compound; symmetry; system; functional; result
VCrBe4; P-3m1; -; DFT (r2SCAN); "maximum local magnetic moment 2.46 μ_B; μ_0M_s 0.00 T; magnitude of the spin polarization at the Fermi level 0.0 %; lowest energy among non-FM spin configurations, referenced to FM -129 meV per magnetic atom"
CaPbHfTiO6; I-4; +1% biaxial strain in the (110) plane; PET-MAD-S 1.6+D3(BJ) (machine-learned potential); "strain-induced change in total energy 2.332 meV per atom; mean biaxial stress (tension positive) 2.803 GPa"
Ca2BeN2; I4/mmm; -; DFT (PBEsol); mean atomic volume 14 Å³/atom
Mg2Ir5ZnB2; P4/mbm; -; DFT (PBE); "density 13.83 g/cm^3; energy relative to the most stable decomposition products -79 meV per atom; E_coh per atom 5.77 eV atom⁻¹; Fermi-level density of states 0.36 per eV per atom"